DFT results

Crystal  Space group  Theory  Remark  Calculated band gap [eV]
orthorhombic Dy3Cu4Sn4  Immm  r2SCAN meta-GGA  4f levels left out  0.0
SrAg2Se2  P-3m1  HSE06 hybrid DFT  -  1.5